DFT results

* Cd3Au2K (space group P6/mmm): r²SCAN calculated VBM–CBM gap 0.0 eV
* Pt2Ir3V3 (space group Immm): r²SCAN magnetic moment 0.0 μB/atom
* In4GaNAs4 (space group I-4): r²SCAN lowest optical phonon frequency at Γ (imaginary shown as negative) 63.32 cm^-1
* SnSr2 (space group Fm-3m): PBEsol ΔHf -0.6 eV per atom